CsK2ScF6 (No. 14)
functional: r²SCAN
field gradient Vzz (Cs): -13.5 ×10²¹ V/m²
field gradient's asymmetry (Cs): 0.53
quadrupole coupling size (Cs): 1.12 MHz
highest NQR line (Cs): 0.234 MHz
field gradient Vzz (K): -1.85 ×10²¹ V/m²
field gradient's asymmetry (K): 0.78

Na3Ba3AsP2 (No. 189)
functional: HSE
calculated band gap: 1.5 eV

SrTiInSi2 (No. 11)
functional: r²SCAN
calculated band gap: 0.0 eV

HfZr2N4 (No. 63)
functional: r²SCAN
energy of formation: -1.8 eV per atom

Fe5GaIn2 (No. 123), pressure: 5 GPa
functional: GAM
density of states within about 0.4 eV of the Fermi level: 0.851 states/eV per atom
spin polarisation near the Fermi level: -65.66 %
largest spin moment on one atom: 2.952 μB

BaBiGaO4 (No. 11)
functional: r²SCAN
bulk modulus: 42 GPa

amorphous SiO2–CaO–MgO (68 mol% SiO2, 26 mol% CaO, 6 mol% MgO)
functional: r²SCAN+rVV10
remark: a learned potential made the glass
density: 2.56 g/cm³

HfMn6Ga6 (No. 44)
functional: r²SCAN
largest spin moment within a sphere: 3.22 μB
best other order less best altermagnet: -52 meV per magnetic atom

ScIrGa (001) surface (No. 62), 15.0 Å thick
functional: r²SCAN+SOC
remark: doubtful: it includes the strain energy of another functional's geometry
surface energy: 2.0 J/m²

Zr2TiNi2 (No. 127)
functional: r²SCAN
states at the Fermi level: 1.02 per eV per atom

GaSnSbO6 (No. 163)
functional: r²SCAN
shear modulus: 109 GPa
Young's modulus: 278 GPa
Poisson ratio: 0.28
density: 6.80 g/cm³
hydrostatic bulk modulus: 207 GPa
universal anisotropy index: 0.21

KSc(C2O4)2·2H2O (No. 180)
functional: r²SCAN+rVV10
elastic constant (C11): 60.4 GPa
elastic constant (C12): 33.0 GPa
elastic constant (C13): 42.9 GPa
elastic constant (C33): 63.5 GPa
elastic constant (C44): 13.6 GPa